Computed values

| Compound | Space group | System | Functional | Result |
|---|---|---|---|---|
| Cs1 H1 I2 | I4/mcm, #140 | - | r2SCAN | lowest optical-branch frequency at the BZ center (negative for an imaginary mode) 18.66 cm-1; one-third of the trace of the high-frequency dielectric tensor 3.067; orientationally averaged refractive index in the long-wavelength limit 1.751; birefringence Δn (ne − no) -0.215 |
| lead sulfide | P21/m, #11 | external pressure of 3 GPa | PET-OMAD-S (machine-learned potential) | lowest optical-branch frequency at the BZ center (negative for an imaginary mode) 31.07 cm-1 |
| Al2 Fe5 | R-3m, #166 | - | EAM (force field) | lowest optical-branch frequency at the BZ center (negative for an imaginary mode) 155.9 cm-1 |
| C1 Ga2 Mn2 Y1 | P4/mmm, #123 | - | MACE-MPA-0 (machine-learned potential) | lowest optical-branch frequency at the BZ center (negative for an imaginary mode) -48.32 cm-1 |
| Ca1 Cu4 La1 | Imm2, #44 | - | PBEsol | lowest optical-branch frequency at the BZ center (negative for an imaginary mode) 90.33 cm-1 |
| Hg1 S3 Te2 Zn4 | Imm2, #44 | - | PBEsol | lowest optical-branch frequency at the BZ center (negative for an imaginary mode) 20.28 cm-1 |
| Mo5 Ta1 | Cmmm, #65 | - | PBEsol | lowest optical-branch frequency at the BZ center (negative for an imaginary mode) 161.8 cm-1 |
| Ni1 Pd1 Zn10 | C2/m, #12 | - | PBEsol | lowest optical-branch frequency at the BZ center (negative for an imaginary mode) 89.74 cm-1 |